NaH4BO4 (P2) | r²SCAN+rVV10 | cell volume: 83.50 Å³ | number of formula units Z: 1
antifluorite Li2Se | r²SCAN+D3(BJ) | cell volume: 210.3 Å³ | number of atoms in the cell: 12
Bi2InTi8 (No. 12) | r2SCAN meta-GGA | cell volume (22 atoms): 419.1 Å³ | volume per atom: 19.05 Å³
Au3RbSe2 (No. 164) | mBEEF | cell volume: 190.8 Å³ | number of atoms in the cell: 6 | volume per atom: 31.81 Å³
GaLaSb2 (No. 20) | r2SCAN meta-GGA | cell volume: 446.4 Å³ | number of formula units Z: 4
Mg2Pd3Sn (R-3m) | r2SCAN meta-GGA | cell volume (hexagonal axes): 325.6 Å³ | number of atoms in the cell: 18
clausthalite (PbSe) | optB88-vdW | cell volume (8 atoms): 238.6 Å³
rock-salt SrS | vdW-DF-cx | cell volume: 214.4 Å³ | number of atoms in the cell: 8
SnNbF6 (C2/m) | r2SCAN meta-GGA | cell volume (Z = 2): 298.7 Å³
L12 Pt3Cr | PBE0 | cell volume (Z = 1): 59.76 Å³
W2VNb3 (No. 156) | HSE06 hybrid DFT | cell volume (6 atoms): 97.69 Å³
CsCmPo2 (No. 166) | r²SCAN+rVV10 | cell volume (hexagonal axes): 513.8 Å³ | number of atoms in the cell: 12 | volume per atom: 42.82 Å³